[r²SCAN+rVV10] Ti9Te16 in P2/m: orbital-resolved DOS at E_F for Ti 3d (eV⁻¹ per Ti atom) = 1.09, orbital-resolved DOS at E_F for Te 5s (eV⁻¹ per Te atom) = 0.007, orbital-resolved DOS at E_F for Te 5p (eV⁻¹ per Te atom) = 0.14
[DFT (r2SCAN)] intermetallic AgZnGa5 in No. 15: orbital-resolved DOS at E_F for Ag 4d (eV⁻¹ per Ag atom) = 0.063, orbital-resolved DOS at E_F for Zn 3d (eV⁻¹ per Zn atom) = 0.011, orbital-resolved DOS at E_F for Ga 4s (eV⁻¹ per Ga atom) = 0.094, orbital-resolved DOS at E_F for Ga 4p (eV⁻¹ per Ga atom) = 0.30